Computed values

formula & space group & case & method & remark & result \\
\hline
BaIr12B6 & R-3m & - & DFT-r2SCAN & - & modulus of elasticity in shear 96.8 GPa; E-modulus 260 GPa; ν 0.34; mass density 16.7 g/cc; inverse volume compressibility 275 GPa; universal anisotropy index A^U 0.49 \\
orthorhombic VSe & Cmcm & uniaxial strain ∥ [010]: -1.5% & LDA+U & - & maximum spin magnetic moment on a single atom 2.558 μ_B \\
trigonal TlNi$_{2}$GeO$_{3}$(AsO$_{4}$) & P$\bar{3}$ & - & r2SCAN+U+rVV10 & - & average volume per atom 12.8 Å³ per atom \\
trigonal RbSnAs & P3m1 & - & DFT-PBEsol & - & lowest Γ-point phonon frequency excluding acoustic modes (imaginary reported as negative) 66.80 cm^-1 \\
cubic ordered Ga$_{0.75}$Al$_{0.25}$Sb & P$\bar{4}$3m & antimony on the aluminum site & r2SCAN+rVV10 with HSE06 band edges & - & E$_{ZPL}$ (electron capture, initial charge +2) 0.65 eV; lattice reorganization energy λ (e⁻ capture, initial q = +2) 0.08 eV; photoluminescence peak energy for radiative recombination of a conduction-band electron with the defect in charge state +2 0.57 eV; full width at half maximum of the emission band at room temperature for electron capture at charge +2 0.15 eV \\
Ba3As14 & P21/c & Si on As's site, site 4e at 0.34 0.72 0.72 & r2SCAN+rVV10 with HSE06 band edges & further charges may be stable & (+1/−1) level relative to the valence band maximum 0.49 eV; (+1/−1) level's depth below the conduction band minimum 1.27 eV \\
tetragonal TbRuAsO & P4/nmm & p-type transport & r2SCAN + SOC & The undoped crystal's own electrons and holes change the coefficient by 10 μV/K or more up to 10²¹ per cm³ at 300 K, up to 10²¹ at 600 K and up to 10²¹ at 900 K, and the second set's often at heavier doping and lower temperature too. Those values hang on the overlap, and on giving electrons and holes the same relaxation time. r2SCAN can close a real gap. In the DFT code and without spin-orbit coupling, HSE06 gives these bands no gap & (S²σ/τ)_max at room temperature 0.47 ×10¹⁰ W/(m K² s); (S²σ/τ)_max at T = 600 K 1.1 ×10¹⁰ W/(m K² s); (S²σ/τ)_max at T = 900 K 1.4 ×10¹⁰ W/(m K² s) \\
Au2In3Sb & P-4m2 & - & DFT-r2SCAN & - & phonon-limited basal-plane resistivity at room temperature 23.21 uOhm cm; c-axis resistivity due to electron-phonon scattering at room temperature 28.80 uOhm cm; electron-phonon coupling strength λ 0.706; electron mean free path at room temperature 6.335 nm \\
orthorhombic MoRuSi & Pnma & - & DFT-r2SCAN & - & near-Fermi-level density of states (DOS, window half-width ≈ 0.4 eV) 0.729 states/eV per atom \\
orthorhombic CsLi$_{2}$BrCl$_{2}$ & Cmcm & - & r2SCAN+rVV10 & - & electric field gradient V$_{zz}$ at Cs -4.03 ×10²¹ V/m²; electric field gradient asymmetry η at the cesium nucleus 0.20; Cs quadrupolar coupling constant C$_{Q}$ (absolute value) 0.334 MHz; maximum cesium nuclear quadrupole resonance (NQR) frequency 0.071 MHz; electric field gradient V$_{zz}$ at Li -0.104 ×10²¹ V/m²; electric field gradient asymmetry η at the lithium nucleus 0.85 \\
orthorhombic GeTiO$_{4}$ & Pmc2$_{1}$ & - & DFT-r2SCAN & without LO-TO splitting & highest Γ-point phonon frequency 904 cm^-1 \\
Y3PtAl3Sn2 & P-62m & - & DFT-r2SCAN & - & CIELAB lightness L* 77; CIELAB a* (+ red, − green) -1; b* value 2; metric chroma C*$_{ab}$ 3 \\
C(0001) (P6$_{3}$/mmc) grown on YSb(100) (Fm$\bar{3}$m) & - & - & r2SCAN+rVV10 & - & work of separation (WoS) 0.32 J m-2; minimum atom–atom distance between film and substrate 3.82 Å; Φ(C) − Φ(YSb) 0.14 eV \\
triclinic Eu$_{2}$B$_{5}$O$_{9}$(OH)·H$_{2}$O & P1 & - & DFT-r2SCAN & - & ΔE$_{f}$ -2.48 eV atom⁻¹ \\
tetrabasic lead sulfate (Pb$_{5}$O$_{4}$(SO$_{4}$)) & - & substitutional lithium on the lead site, Wyckoff site 4e at 0.38, 0.06, 0.62, growth conditions giving the lowest defect formation energy & r2SCAN with HSE06 band edges & further charges may be stable & formation energy (charge +1, Fermi level at VBM) 1.83 eV; formation energy (charge 0, Fermi level at VBM) 1.66 eV; formation energy (charge -1, Fermi level at VBM) 2.39 eV \\
orthorhombic ordered W$_{0.5}$Mo$_{0.5}$S$_{2}$ & Cmm2 & - & r2SCAN and r2SCAN+rVV10 & - & largest component of the Pockels tensor 0.39 pm/V; largest EO figure of merit n³r 19.8 pm/V; largest electro-optic n³r normalised to the permittivity along the field 1.47 pm/V \\